Calculated properties

With SevenNet-l3i5 (machine-learned potential), we obtain for RuCoCu4Al6 (P2/m, no. 10) a unit cell volume of 165.7 Å³ and a number of formula units Z of 1.
With HISS, we obtain for In3Ga2Sb3Te3 (Pmm2, no. 25) a unit cell volume (Z = 1) of 369.5 Å³.
Calculations on C10H4O2S2 (P21/c, no. 14) with r²SCAN+rVV10 yield a unit cell volume (Z = 2) of 411.1 Å³.
Calculations on Y3N2 (R-3m, no. 166) with DFT-HSE06 yield a unit cell volume (hexagonal axes, 15 atoms) of 275.3 Å³.
Calculations on Zr3Ir2PdAl3 (P-62m, no. 189) with DFT (LDA) yield a unit cell volume (Z = 1) of 150.7 Å³.
With DFT-r2SCAN, we obtain for CaBe2Ge2-type NdNi2As2 a unit cell volume of 165.0 Å³ and a number of atoms in the cell of 10.
With PET-OMat-S (machine-learned potential), we obtain for PtPdNi6 (Pmm2) a unit cell volume (8 atoms) of 96.59 Å³ and a volume per atom of 12.07 Å³.
With DFT-r2SCAN, we obtain for Fe4Ni (I4/m, no. 87) a unit cell volume (10 atoms) of 116.1 Å³.
Calculations on W2CuAl5 (P4/mmm) with PET-MAD-S 1.6 (machine-learned potential) yield a unit cell volume (8 atoms) of 116.1 Å³.
Calculations on BaSi2 (P63/mmc) with DFT-r2SCAN yield a unit cell volume (6 atoms) of 151.9 Å³.
Calculations on LaCuPb (P63/mmc, no. 194) with DFT-r2SCAN yield a unit cell volume of 155.3 Å³, a number of atoms in the cell of 6 and a volume per atom of 25.89 Å³.
With DFT-r2SCAN, we obtain for BaOs2Si2 (I4/mmm, no. 139) a unit cell volume (10 atoms) of 204.9 Å³ and a volume per atom of 20.49 Å³.